Calculated properties

1. Ca₂NiIO₆ (#14): r2SCAN+U DOS at the Fermi level 0.081 per eV per atom
2. Mg₂Pb₅S₅Se₂ (#8), uniaxial strain ∥ [010]: -2%: PBEsol atomic volume 23.8 Å3/atom
3. SrPd6Si4 (P-6m2): r2SCAN avg. Bader vol. (Sr) 16.5 Å^3, avg. Bader vol. (Pd) 17.3 Å^3, avg. Bader vol. (Si) 13.1 Å^3
4. Y6Co2Sn (Immm): r2SCAN DOS at the Fermi level 0.54 per eV per atom